Task: estimate the r2SCAN result for Ca2SnO4 (Pbam).
Answer: thermal expansion contribution to the band gap temperature coefficient at 300 K -0.19 meV/K, lattice expansion contribution to the zero-point renormalization of the band gap -50 meV and band gap shift at 300 K due to zero-point and thermal lattice expansion -81 meV